Simulation summary

* CsPd<sub>2</sub>AlGe [P4/nmm]: DFT (PBEsol) magnetic moment per formula unit 0.00 μB